With r2SCAN+rVV10, we obtain for Rb2Sm2PaTe6 (rubidium samarium protactinium telluride) (C2/m) a net non-4f magnetic moment of 1 μB per formula unit and a magnetization μ₀M without 4f moments of 0.026 T.
Calculations on Rb2SmPuTe4 (rubidium samarium plutonium telluride) (P2/m) with r2SCAN+rVV10 yield a net non-4f magnetic moment of 0.00 μB per formula unit.